First-principles data

Compound & Symmetry & Method & Result \\
\hline
Ba$_2$BiIrO$_6$ & P$\bar{1}$ & DFT-HSE06 & largest unsigned sphere-projected magnetic moment among iridium sites 0.95 μ_B; largest unsigned sphere-projected magnetic moment among oxygen sites 0.11 μ_B \\
Ca$_3$MgP & P2$_1$/m & r²SCAN+rVV10 & elastic modulus c$_{11}$ 69.9 GPa; elastic modulus c$_{12}$ 18.9 GPa; elastic modulus c$_{13}$ 18.2 GPa; elastic modulus c$_{22}$ 49.9 GPa; elastic modulus c$_{23}$ 22.7 GPa; elastic modulus c$_{33}$ 52.5 GPa \\